Calculated properties

Within DFT (r2SCAN), orthorhombic In7Ag5Sr [Imm2] is found to have a strontium electric field gradient (Vzz) of -0.55 ×10²¹ V/m², a Sr-site field-gradient asymmetry parameter of 0.81, a magnitude of the Sr quadrupole coupling constant of 4.05 MHz and a Sr NQR frequency ν_NQR (highest line) of 0.638 MHz.

triclinic NiV2O10Se2 [P-1] was studied in r²SCAN+U, where its K0 equals 70 GPa.

Within r²SCAN+rVV10, amorphous Zr19.7Hf13.7O66.7 (remark: a learned potential made the glass; this method failed its lab check; its conductivities tend to be low) is found to have an AF thermal conductivity at 300 K of 0.945 W/mK and a thermal diffusivity coefficient at 300 K of 0.371 mm²/s.

NaBa4B3N6 [Im-3m] was studied in DFT (r2SCAN), where its single-axis rms displacement u_rms (Na, 298 K) equals 0.124 Å, its single-axis rms displacement u_rms (Ba, 298 K) equals 0.111 Å, its single-axis rms displacement u_rms (B, 298 K) equals 0.097 Å and its single-axis rms displacement u_rms (N, 298 K) equals 0.116 Å.

Within r²SCAN+rVV10, BaLaTe4 [C2/m] (remark: without LO-TO splitting) is found to have a maximum zone-center phonon frequency (no LO-TO splitting) of 181 cm⁻¹.

Sr3Lu4O9 [R3] was studied in DFT (r2SCAN), where its ratio of bulk modulus to shear modulus equals 2.22, its speed of longitudinal sound waves equals 5.21 km s⁻¹, its vt equals 2.77 km s⁻¹, its average sound speed v_avg equals 3.09 km s⁻¹, its characteristic Debye temperature Θ equals 371 K and its glass limit of κ_lat equals 0.97 W/mK.

Within hybrid DFT (HSE06), cubic ZnBa2SbO6 [Fm-3m] is found to have a calculated energy gap for one spin direction of 3.85 eV.

Within r²SCAN+rVV10, trigonal Bi2Na2K3Cs [P3m1] is found to have a n(Bi 6p) per atom summed over filled states of 4.7 and a Bi 6p-band center vs. VBM (occupied states) of -0.53 eV.

Within r²SCAN+rVV10, orthorhombic LuSBr [Pmmn] is found to have a phonon contribution to the Helmholtz free energy (T = 50 K) of 28 meV per atom, a phonon contribution to the Helmholtz free energy (T = 100 K) of 22 meV per atom, a phonon contribution to the Helmholtz free energy (T = 200 K) of -1 meV per atom, a phonon contribution to the Helmholtz free energy (T = 298 K) of -35 meV per atom, a phonon contribution to the Helmholtz free energy (T = 600 K) of -183 meV per atom and a phonon contribution to the Helmholtz free energy (T = 1000 K) of -438 meV per atom.

Within DD-RSH-CAM, Ru_i in α-Al2O3 (remark: further charges may be stable) is found to have a ZPL for capture of a valence-band hole (initial charge state +1) of 6.78 eV, a dFC (hole capture, initial charge state +1) of 1.80 eV, a mean phonon energy ħω for hole capture at q = +1 of 84 meV, a lower limit of the Huang-Rhys parameter for hole capture at q = +1 of 21.5, a classical activation barrier to radiationless hole capture at a centre of charge +1 of 3.44 eV and a peak emission energy Eem for hole capture at charge +1 (if radiative) of 4.98 eV.

Within r²SCAN+rVV10 with HSE06 band edges, a WTe2/HfSeS van der Waals heterostructure (remark: unreliable, as it has next to no gap; this method failed a lab check: barrier for holes) is found to have a valence band offset ΔEv (positive if lower in WTe2) of -1.322 eV.

tetragonal V5Cs2O13 [I4mm] was studied in hybrid DFT (HSE06), where its calculated direct gap Eg^dir equals 2.62 eV.